Simulation summary

[GGA-PBE] cubic CsPbF3 (Pm-3m): cell volume V (Z = 1) = 119.5 Å³, volume per atom = 23.90 Å³
[r²SCAN] NbIrSi (Imma): cell volume V = 175.7 Å³, number of atoms in the cell = 12
[r2SCAN+rVV10] CsTeS2 (P2/c): cell volume V (Z = 4) = 585.8 Å³, volume per atom = 36.61 Å³
[MACE-MPA-0 (machine-learned potential)] HfZrGe2O8 (C2/m): cell volume V = 272.9 Å³, number of formula units Z = 2, volume per atom = 11.37 Å³